DFT results

| compound | symmetry | method | result |
|---|---|---|---|
| ErBi2O4Cl | P4/mmm | r²SCAN | mean Bader basin volume V_Bader of Er 12.3 Å³; mean Bader basin volume V_Bader of Bi 19.8 Å³; mean Bader basin volume V_Bader of O 13.0 Å³; mean Bader basin volume V_Bader of Cl 28.2 Å³ |
| AgCd2InS4 | Cm | r2SCAN+rVV10 shifted to the HSE06 gap | index of refraction along b at a wavelength of 589 nm 2.41; principal refractive index at 589 nm (axis close to the bc-plane normal) 2.49; refractive index at 589 nm at 7° to the c axis 2.61 |
| La3Au4Ga7 | C2/m | r²SCAN | lightness in the CIE L*a*b* color space 83; a* value 1; colour coordinate b* 5; C* (CIELAB color) 5 |
| orthorhombic MgSi | No. 63 | r²SCAN | R(450 nm) 61 %; R(550 nm) 47 %; R(633 nm) 44 %; R(650 nm) 43 % |
| Y3Ag2Al9 | Immm | r²SCAN | Tc (μ* = 0.10) 0.00 K; Tc (μ* = 0.16) 0.00 K |
| hexagonal YAu₄Bi | No. 191 | r²SCAN | R(450 nm) 61 %; R(550 nm) 73 %; R(633 nm) 75 %; R(650 nm) 75 % |
| tetragonal Mg₂TiRh₄In | No. 123 | r²SCAN | mean imaginary dielectric constant ε₂ due to interband transitions at wavelengths of 800 to 2500 nm 31 |
| Mg6InSn | P4/mmm | r²SCAN | ⟨q_Bader⟩(Mg) 1.17 e; ⟨q_Bader⟩(In) -3.52 e; ⟨q_Bader⟩(Sn) -3.50 e |